| crystal | symmetry | theory | result |
|---|---|---|---|
| Rh2ZnNiBi8 | I4/mmm, tetragonal | DFT-HSE06 | unit cell volume 605.7 Å³; number of formula units Z 2 |
| Sc4SnGeN | Cmcm, orthorhombic | DFT-r2SCAN | cell volume V (28 atoms) 542.4 Å³ |
| AlGaSb2 | P-4m2 | DFT-PBE | unit-cell volume 120.5 Å³; number of atoms in the cell 4 |
| Zn4MnSe4S | Imm2, orthorhombic | DFT-r2SCAN | unit cell volume 450.0 Å³; number of formula units Z 2 |
| ordered InGa0.5Al0.5S3 | Cm, monoclinic | MACE-MPA-0 (machine-learned potential) | unit cell volume 464.8 Å³; number of atoms in the cell 20 |
| CrW2CN2 | I4/mmm, tetragonal | DFT-HSE06 | cell volume V 115.0 Å³; number of formula units Z 2 |
| Sc2GeSe4 | C2/m | MACE-MPA-0 (machine-learned potential) | unit cell volume 345.2 Å³; number of formula units Z 2; volume per atom 24.65 Å³ |
| CsRbPdBr4 | Pmmm, orthorhombic | r2SCAN+rVV10 | unit cell volume (Z = 1) 268.7 Å³ |